DFT results

[DFT-PBE] orthorhombic La4Pt3As2Te2 [Imm2, #44]: density = 9.09 g/cm³, cohesive energy = 5.34 eV/atom, states at Fermi level = 0.93 per eV per atom
[DFT (LDA)] rhombohedral ScFeCl6 [R3, #146], two-dimensional structure, 1-layer slab: cleavage energy = 0.17 J/m2